With r²SCAN, we obtain for a defect pair of a Mg atom occupying a Hf lattice site and a Sr atom occupying a Hf lattice site in m-hafnium dioxide (remark: Mg_Hf–Sr_Hf(-4) may not be converged) a lowest energy found at a separation of 4.54 Å relative to the nearest-neighbor pair (charge state -4) of -0.10 eV.
Calculations on B on Ge's site next to B on Ge's site in diamond-cubic Ge (space group Fd-3m) with r²SCAN yield a lowest energy found at a separation of 4.01 Å relative to the nearest-neighbor pair (charge state -2) of -0.34 eV, a lowest energy found at a separation of 4.71 Å relative to the nearest-neighbor pair (charge state -2) of -0.50 eV and a lowest energy found at a separation of 5.68 Å relative to the nearest-neighbor pair (charge state -2) of -0.51 eV.